Simulation summary

Within r²SCAN with HSE06 band edges, Lu on GaAs(110) (remark: this method failed a lab check: a barrier's change between two contacts on one III–V crystal; this method failed a lab check: a barrier's change between two nitrides or other such compounds on Si or Ge) is found to have an electron barrier of 0.514 eV and a hole barrier of 0.712 eV.
Within r²SCAN+rVV10 with HSE06 band edges, a film of cubic LaNi2(111) on wolframite NiWO4(010) (remark: this method failed a lab check: a barrier's change between two metals on one substrate) is found to have an electron barrier of 0.67 eV and a hole barrier of 3.21 eV.
a film of tetragonal MoO2(101) on ferroelectric orthorhombic HfO2(210) was studied in r²SCAN+rVV10 with HSE06 band edges (remark: this method failed a lab check: a barrier's change between two metals on one substrate), where its electron barrier equals 2.32 eV and its hole barrier equals 3.72 eV.
Bi(0001) on GeO2(100) (rutile structure) was studied in r²SCAN+rVV10 with HSE06 band edges, where its electron barrier equals -0.27 eV.
Ni3Sn4 on SiGe(001) was studied in r²SCAN with HSE06 band edges (remark: this method failed its lab check), where its electron barrier equals 0.75 eV and its hole barrier equals 0.29 eV.
TiAl2 on diamond(110) was studied in r²SCAN with HSE06 band edges (remark: this method failed its lab check), where its electron barrier equals 4.23 eV and its hole barrier equals 1.07 eV.
Within r²SCAN+rVV10 with HSE06 band edges, a film of D03 Fe3Si(110) on perovskite GdGaO3(001) (remark: this method failed a lab check: a barrier's change between two metals on one substrate; 4f levels left out) is found to have an electron barrier of 2.12 eV and a hole barrier of 3.70 eV.
Hf3Si2 on GaAs(110) was studied in r²SCAN with HSE06 band edges (remark: this method failed a lab check: a barrier's change between two contacts on one III–V crystal; this method failed a lab check: a barrier's change between two nitrides or other such compounds on Si or Ge), where its electron barrier equals 0.533 eV and its hole barrier equals 0.693 eV.